DFT results

FeCoNi₂ [Pmmm]
functional: EAM (force field)
volume of the unit cell: 44.46 Å³
number of atoms in the cell: 4

Sn₃O₄ [Pbam]
functional: DFT (PBEsol)
volume of the unit cell (14 atoms): 221.6 Å³

RbKBr₂ [Fm3̄m]
functional: PET-MAD-S 1.6 (machine-learned potential)
volume of the unit cell: 538.0 Å³
number of formula units Z: 4

Sr₅As₂S₂ [Cmcm]
functional: DFT (r2SCAN)
volume of the unit cell (36 atoms): 1058 Å³

Ag2HgSiSTe3 [Cm]
functional: B3LYP
volume of the unit cell (Z = 2): 514.1 Å³

BaCu [P6₃/mmc]
functional: r2SCAN+SOC
volume of the unit cell: 286.3 Å³
number of formula units Z: 4

ZnCdAs₂P₂ [P1]
functional: hybrid DFT (HSE06)
volume of the unit cell: 131.8 Å³
number of formula units Z: 1

LaMg₂Bi₂ [P3̄m1]
functional: r2SCAN+rVV10
volume of the unit cell (5 atoms): 152.3 Å³

ScHfNi₄ [F4̄3m]
functional: DFT (r2SCAN)
volume of the unit cell: 321.6 Å³
number of formula units Z: 4

Zn2SnGeN4 [Pc]
functional: r2SCANh
volume of the unit cell: 196.6 Å³
number of formula units Z: 2
volume per atom: 12.29 Å³

MgPdAu6 [Fmmm]
functional: EAM (force field)
volume of the unit cell: 544.8 Å³
number of formula units Z: 4

SrPdSn3 [I4mm]
functional: DFT (PBEsol)
volume of the unit cell (Z = 2): 257.3 Å³

Pb₂HfNbO₆ [P4mm]
functional: SevenNet-l3i5 (machine-learned potential)
volume of the unit cell (10 atoms): 142.6 Å³

Ir₃RuSe₈ [R3̄]
functional: MACE-MPA-0 (machine-learned potential)
volume of the unit cell (hexagonal axes): 664.4 Å³
number of formula units Z: 3

SnPbF₄ [P4/mmm]
functional: DFT (PBEsol)
volume of the unit cell (6 atoms): 99.80 Å³

Hf₃Ni₁₂Zn [P4/mmm]
functional: DFT (r2SCAN)
volume of the unit cell: 195.0 Å³
number of formula units Z: 1